Calculated properties

[r2SCAN with HSE06 band edges] BaBiBS4 (space group C2/m), K on Ba's site, in the growth that favours it most (remark: further charges may be stable): defect formation enthalpy with the Fermi energy at midgap = -0.10 eV
[r2SCAN with HSE06 band edges] Ca5ZnO6 (space group C2/m), interstitial O, in the growth that favours it most: defect formation enthalpy with the Fermi energy at midgap = 1.87 eV
[r2SCAN with HSE06 band edges] polar orthorhombic hafnium(IV) oxide (space group Pca21, no. 29), Ru interstitial defect, at the defect's most favorable μ limit (remark: further charges may be stable): defect formation enthalpy with the Fermi energy at midgap = 5.14 eV
[r2SCAN with HSE06 band edges] barium zinc diphosphate (space group P-1, no. 2), Cl at the O position, most favourable growth environment for this defect, position 2i, (x, y, z) = (0.3, 0.65, 0.43): defect formation enthalpy with the Fermi energy at midgap = 1.92 eV
[r2SCAN with HSE06 band edges] dilithium cyanamide (space group I4/mmm, no. 139), N self-interstitial, at the defect's most favorable μ limit: defect formation enthalpy with the Fermi energy at midgap = 4.78 eV
[r2SCAN+rVV10 with HSE06 band edges] zincblende indium monoantimonide, Zr at the In position, at the defect's most favorable μ limit (remark: further charges may be stable): defect formation enthalpy with the Fermi energy at midgap = 1.75 eV
[r2SCAN with HSE06 band edges] YAlF6 (space group Fm-3m), O on F's site, in the growth that favours it most: defect formation enthalpy with the Fermi energy at midgap = 1.98 eV
[r2SCAN+rVV10 with HSE06 band edges] Ag3SbSe4 (space group Pmn21, no. 31), Sb on the Se site, 4b (0.25 0.62 0.5), allowed μi giving the lowest defect E_form: defect formation enthalpy with the Fermi energy at midgap = 1.51 eV
[r2SCAN with HSE06 band edges] AlMnSi (space group I4mm, no. 107), vacancy on the Al sublattice, at the defect's most favorable μ limit: defect formation enthalpy with the Fermi energy at midgap = 2.30 eV
[r2SCAN with HSE06 band edges] TaLi7O6 (space group R3, no. 146), H interstitial defect, at the defect's most favorable μ limit: defect formation enthalpy with the Fermi energy at midgap = 0.45 eV
[r2SCAN with HSE06 band edges] Ra2B5O9I (space group Pnn2, no. 34), F at the O position, Wyckoff 4c, x = 0.06, y = 0.28, z = 0.42, in the chemical potential limit that most favors the defect: defect formation enthalpy with the Fermi energy at midgap = 1.64 eV
[r2SCAN with HSE06 band edges] AlInN2 (space group I-42d, no. 122), Tb at the In position, at the chemical potentials of the host's decomposition phases: defect formation enthalpy with the Fermi energy at midgap = 0.95 eV
[r2SCAN with HSE06 band edges] cubic strontium titanium trioxide (space group Pm-3m, no. 221), vacancy on the O sublattice, at the defect's most favorable μ limit (remark: further charges may be stable; The perfect crystal gains by a distortion that a defect or a carrier set off in another calculation, so it is probably unstable at 0 K, and these numbers are for the undistorted form): defect formation enthalpy with the Fermi energy at midgap = -3.12 eV
[r2SCAN+rVV10 with HSE06 band edges] K5AuP2 (space group P63/mmc), Sr on K's site, site 4f at 1/3 2/3 0.05, in the growth that favours it most: defect formation enthalpy with the Fermi energy at midgap = 0.21 eV
[r2SCAN with HSE06 band edges] β-TaON (space group P21/c), Er on Ta's site, in the growth that favours it most: defect formation enthalpy with the Fermi energy at midgap = 3.97 eV
[r2SCAN with HSE06 band edges] M-yttrium orthotantalate (space group C2/c, no. 15), vacancy on the O sublattice, Wyckoff site 8f, x = 0.24, y = 0.47, z = 0.21, optimal growth conditions for forming this defect: defect formation enthalpy with the Fermi energy at midgap = 0.13 eV
[r2SCAN with HSE06 band edges] yavapaiite-type BaGeP2O8 (space group C2/m, no. 12), K at the Ba position, at the defect's most favorable μ limit (remark: further charges may be stable): defect formation enthalpy with the Fermi energy at midgap = -0.69 eV
[r2SCAN with HSE06 band edges] GaAl3N4 (space group P-43m), Al vacancy, in the growth that favours it most: defect formation enthalpy with the Fermi energy at midgap = 7.54 eV
[r2SCAN with HSE06 band edges] AgSnO5P (space group C2/c, no. 15), Cl at the O position, 4e (0, 0.08, 0.25), μi from equilibrium with the host's decomposition phases (remark: further charges may be stable): defect formation enthalpy with the Fermi energy at midgap = 3.03 eV
[r2SCAN+rVV10 with HSE06 band edges] ThCuTlSe3 (space group Cmcm, no. 63), vacancy on the Tl sublattice, at the defect's most favorable μ limit: defect formation enthalpy with the Fermi energy at midgap = 0.19 eV
[r2SCAN with HSE06 band edges] Ag2P3 (space group C2/m, no. 12), H interstitial defect, at the defect's most favorable μ limit: defect formation enthalpy with the Fermi energy at midgap = 1.21 eV
[r2SCAN with HSE06 band edges] AlGaCu2Se2S2 (space group C2, no. 5), Mg at the Ga position, at the defect's most favorable μ limit: defect formation enthalpy with the Fermi energy at midgap = -0.05 eV
[r2SCAN+rVV10 with HSE06 band edges] WMoS4 (space group Cmm2), interstitial H, in the growth that favours it most: defect formation enthalpy with the Fermi energy at midgap = 2.13 eV
[r2SCAN+rVV10 with HSE06 band edges] MoSeS (space group P-3m1), N on Se's site, in the growth that favours it most: defect formation enthalpy with the Fermi energy at midgap = 0.99 eV